DFT results

Formula  Space group  Theory  Result
TaHf3C4  R-3m  r2SCAN  C11 548 GPa; C12 125 GPa; C13 134 GPa; C33 537 GPa; C44 219 GPa; C14 -13.8 GPa
low-temperature germanium disulfide  Fdd2  r2SCAN+rVV10 and r2SCAN  C11 56.0 GPa; C12 12.4 GPa; C13 19.6 GPa; C22 72.4 GPa; C23 7.5 GPa; C33 23.4 GPa
tin(II) phenylphosphonate  Cc  r2SCAN+rVV10  C44 12.1 GPa; C55 17.3 GPa; C66 11.1 GPa; C15 5.4 GPa; C25 1.8 GPa; C35 4.1 GPa
Ag4BaSi2  Cmmm  r2SCAN  C11 120 GPa; C12 65.0 GPa; C13 33.5 GPa; C22 107 GPa; C23 67.2 GPa; C33 123 GPa
Ruddlesden–Popper Ti3La2K2O10  -  r2SCAN  C11 260 GPa; C12 69.9 GPa; C13 69.1 GPa; C33 148 GPa; C44 38.6 GPa; C66 97.7 GPa
AuF  P21/m  r2SCAN+rVV10  C11 35.9 GPa; C12 61.1 GPa; C13 35.3 GPa; C22 202 GPa; C23 75.6 GPa; C33 82.6 GPa
Ga3CoHf4  Pmm2  r2SCAN  C11 157 GPa; C12 137 GPa; C13 83.9 GPa; C22 189 GPa; C23 71.5 GPa; C33 269 GPa
Mn2Ba2PO3F7  P2_1/c  r2SCAN+U  C44 22.9 GPa; C55 29.4 GPa; C66 20.3 GPa; C15 -6.0 GPa; C25 2.2 GPa; C35 -4.1 GPa
RhPt8  I4/mmm  r2SCAN  C11 374 GPa; C12 167 GPa; C13 222 GPa; C33 332 GPa; C44 104 GPa; C66 55.3 GPa
Nb2Te  P4/nmm  r2SCAN+rVV10  C11 205 GPa; C12 85.3 GPa; C13 27.5 GPa; C33 73.5 GPa; C44 16.3 GPa; C66 73.1 GPa
SrCo2P2O8  P-1  r2SCAN+U  C11 171 GPa; C12 71.0 GPa; C13 69.6 GPa; C22 100 GPa; C23 64.3 GPa; C33 145 GPa
HfZr2Pt9  P4/mmm  r2SCAN  C11 367 GPa; C12 184 GPa; C13 183 GPa; C33 368 GPa; C44 131 GPa; C66 131 GPa
Y4Pd3Cu  Pmm2  r2SCAN  C44 36.5 GPa; C55 24.2 GPa; C66 31.6 GPa
La3Mo4O16F  P-1  r2SCAN  C11 123 GPa; C12 33.4 GPa; C13 47.5 GPa; C22 108 GPa; C23 34.0 GPa; C33 122 GPa
Y2MgZn3  P-3m1  r2SCAN  C11 118 GPa; C12 39.7 GPa; C13 34.3 GPa; C33 123 GPa; C44 33.5 GPa; C14 10.2 GPa
Ca3Cu2Zn2Si4  Immm  r2SCAN  C11 104 GPa; C12 29.1 GPa; C13 55.1 GPa; C22 171 GPa; C23 46.3 GPa; C33 146 GPa
IrRh4Sc5  P4/mmm  r2SCAN  C11 252 GPa; C12 109 GPa; C13 110 GPa; C33 250 GPa; C44 62.8 GPa; C66 64.4 GPa
V3Ba2O9  P2_1  PBEsol+U  C11 56.2 GPa; C12 50.8 GPa; C13 21.9 GPa; C22 118 GPa; C23 42.8 GPa; C33 126 GPa
Li7P3S11  P-1  r2SCAN  C45 3.0 GPa; C46 1.3 GPa; C56 -2.3 GPa
PdRuW  Cmcm  r2SCAN  C11 348 GPa; C12 230 GPa; C13 242 GPa; C22 442 GPa; C23 166 GPa; C33 455 GPa
dicopper tin trisulfide  Fdd2  r2SCAN  C11 120 GPa; C12 39.7 GPa; C13 63.3 GPa; C22 122 GPa; C23 62.9 GPa; C33 99.4 GPa
Ir3RhNb2  Cmmm  r2SCAN  C11 436 GPa; C12 214 GPa; C13 232 GPa; C22 457 GPa; C23 203 GPa; C33 486 GPa
Ca2Pd2Al  C2/c  r2SCAN  C11 112 GPa; C12 45.3 GPa; C13 53.0 GPa; C22 97.0 GPa; C23 45.5 GPa; C33 109 GPa
gamma-bismuth triborate  P2_1/c  r2SCAN  C11 336 GPa; C12 50.0 GPa; C13 59.1 GPa; C22 362 GPa; C23 65.1 GPa; C33 269 GPa